## Sr2B2O5 (P21/c)
DFT-r2SCAN results
phonon contribution to the entropy (T = 50 K): 13.5 J/(mol K)
phonon contribution to the entropy (T = 100 K): 48.6 J/(mol K)
phonon contribution to the entropy (T = 200 K): 117.0 J/(mol K)
phonon contribution to the entropy (T = 298 K): 171.0 J/(mol K)
phonon contribution to the entropy (T = 600 K): 290.7 J/(mol K)
phonon contribution to the entropy (T = 1000 K): 394.2 J/(mol K)

## tetragonal intermetallic Sr2AuGa3Sn4 (P-4m2)
DFT-r2SCAN results
E_above_hull: 84 meV atom⁻¹
energy of cohesion: 3.25 eV per atom
Fermi-level density of states: 0.26 per eV per atom
band value of the electronic specific heat coefficient: 6.1 mJ/(mol K²)
volumetric mass density: 6.75 g/cm3
formation energy with SOC: -0.395 eV per atom

## Ag3MnCl8 (C2/m)
r²SCAN+U+rVV10 results
E_above_hull: 18 meV atom⁻¹
Fermi-level density of states: 0.39 per eV per atom
band value of the electronic specific heat coefficient: 11.2 mJ/(mol K²)
volumetric mass density: 3.90 g/cm3

## Ba2GaSnS5 (Cmc21)
r²SCAN+rVV10 results
E_above_hull: 65 meV atom⁻¹
energy of cohesion: 4.42 eV per atom
Fermi-level density of states: 0.32 per eV per atom
band value of the electronic specific heat coefficient: 6.75 mJ/(mol K²)
volumetric mass density: 4.49 g/cm3
formation energy with SOC: -1.487 eV per atom